| formula | space group | method | wavelength of the reflectance dip [nm] | reflectance R(λ$_{dip}$) [%] |
|---|---|---|---|---|
| Sr$_{2}$Cu$_{4}$ZnGa$_{3}$ | #115 | r2SCAN | 660 | 68 |
| ScHf$_{2}$Si$_{2}$ | #127 | r2SCAN | 660 | 47 |
| ScMg$_{2}$Hf | #99 | r2SCAN | 650 | 59 |
| WB$_{2}$ | #166 | r2SCAN | 510 | 43 |
| Sc$_{2}$Ni$_{3}$Al$_{5}$ | #36 | r2SCAN | 400 | 46 |
| cubic quadruple perovskite SrMn$_{7}$O$_{12}$ | - | r2SCAN+U | 440 | 13 |
| Ti$_{3}$MnRu$_{2}$ | #123 | r2SCAN | 450 | 53 |
| Yb$_{3}$Ga$_{8}$ | #71 | r2SCAN | 660 | 50 |
| Ti$_{6}$CoSe$_{2}$ | #189 | r2SCAN | 470 | 48 |
| TiPdCu | #107 | r2SCAN | 530 | 43 |
| Mg$_{3}$Zn$_{7}$Al$_{2}$ | #166 | r2SCAN | 560 | 77 |
| TaNiPtCu | #119 | r2SCAN | 440 | 50 |
| HfNiB$_{4}$ | #55 | r2SCAN | 440 | 37 |
| Sr3YMg4 | P4/mmm | r2SCAN | 600 | 50 |
| Y$_{3}$IrPt$_{2}$In$_{2}$Sn | #38 | r2SCAN | 740 | 39 |
| WFe4Zn | F-43m | r2SCAN | 630 | 53 |
| LaIrZn$_{2}$ | #63 | r2SCAN | 440 | 49 |
| Zr6InAl | P4/mmm | r2SCAN | 640 | 54 |
| Co2Pt2O7 | Fd-3m | r2SCAN+U | 590 | 12 |
| La$_{4}$Pd$_{3}$Sb$_{8}$ | #115 | r2SCAN+rVV10 | 460 | 39 |
| BaRuGaP | #129 | r2SCAN | 440 | 34 |
| La$_{3}$Al$_{2}$Si$_{4}$ | #12 | r2SCAN | 470 | 49 |
| MnFe3 | Fm-3m | r2SCAN | 450 | 43 |
| MgIr$_{2}$Ga | #123 | r2SCAN | 720 | 41 |